{"formula": "Sc4P3", "sg": "I-43d, #220", "xc": "r2SCAN", "states at the Fermi level per eV per atom of its element (Sc 3d)": 1.36, "states at the Fermi level per eV per atom of its element (P 3p)": 0.11}
{"formula": "Li2B2O4(OH)4", "sg": "P21/c", "xc": "r2SCAN+rVV10", "energy above hull [meV/atom]": 97, "cohesive energy [eV/atom]": 4.62, "density [g/cm³]": 2.09, "measured": "density 1.97 g/cm³ (measured density)"}
{"formula": "La2CuSnS5", "sg": "Cmc2_1, #36", "xc": "r2SCAN", "mean Bader charge (La) [e]": 1.90, "mean Bader charge (Cu) [e]": 0.50, "mean Bader charge (Sn) [e]": 1.30, "mean Bader charge (S) [e]": -1.12}
{"formula": "CuAu-I-type MnPt(001)/tetragonal AgAlS2(101)", "xc": "r2SCAN+rVV10", "remark": "this method failed a lab check: work of separation", "work of separation [J/m²]": 1.71}
{"formula": "Cd2OS", "sg": "P3m1, #156", "case": "external pressure of 1 GPa", "xc": "r2SCAN", "lowest optical phonon at the zone centre (negative if imaginary) [cm⁻¹]": 39.78}
{"formula": "ordered Mg0.875Cd0.0625Zn0.0625O", "sg": "Pmmm, #47", "case": "(1 0 0) surface plane, Mg8O8-terminated, with Mg6CdZnO8 beneath and, on the other side, Mg6CdZnO8-terminated, with Mg8O8 beneath", "xc": "r2SCAN", "mean surface energy [J/m²]": 0.96, "empty surface states below conduction bottom [eV]": 1.01, "mean tensile surface stress averaged over directions [N/m]": 3.6}
{"formula": "NbFeSi", "sg": "P2_1/m, #11", "xc": "r2SCAN", "electrons per atom (filled shells, Nb 4d)": 4.5, "band centre from the Fermi level (filled shells, Nb 4d) [eV]": -2.83, "electrons per atom (filled shells, Fe 3d)": 6.8, "band centre from the Fermi level (filled shells, Fe 3d) [eV]": -2.76, "electrons per atom (filled shells, Si 3p)": 3.0, "band centre from the Fermi level (filled shells, Si 3p) [eV]": -4.02}
{"formula": "Mg2Cd3ZnTe6", "sg": "C222, #21", "xc": "r2SCAN", "mean electron effective mass [electron masses]": 0.14}
{"formula": "NdNiAl", "sg": "P-62m, #189", "xc": "r2SCAN", "percent change of axes for 1 percent of volume (a)": 0.41, "percent change of axes for 1 percent of volume (c)": 0.17}
{"formula": "titania", "sg": "C2/m, #12", "xc": "r2SCAN", "density [g/cm³]": 3.46, "energy above competing phases [meV/atom]": 45, "cohesive energy [eV/atom]": 6.74, "measured": "TiO2 (rutile, P42/mnm): density 4.26 g/cm³ (white pigment), cohesive energy 6.6 eV per atom"}
{"formula": "Ba3Fe2WO9", "sg": "P-3m1, #164", "xc": "r2SCAN+U", "rms displacement at 298 K (Ba, c) [Å]": 0.074, "rms displacement at 298 K (Ba, perpendicular to c) [Å]": 0.074, "rms displacement at 298 K (Fe, c) [Å]": 0.068, "rms displacement at 298 K (Fe, perpendicular to c) [Å]": 0.071, "rms displacement at 298 K (W, c) [Å]": 0.053, "rms displacement at 298 K (W, perpendicular to c) [Å]": 0.055}
{"formula": "Co3Ni3Cu", "sg": "P6_3/m, #176", "xc": "r2SCAN", "plasma frequency [eV]": 6.08, "rms Fermi velocity [×10⁵ m/s]": 4.13, "resistivity times mean free path [×10⁻¹⁶ Ω m²]": 9.20, "lowest plasma frequency [eV]": 5.99, "highest plasma frequency [eV]": 6.27, "resistivity times mean free path along best axis [×10⁻¹⁶ Ω m²]": 7.25}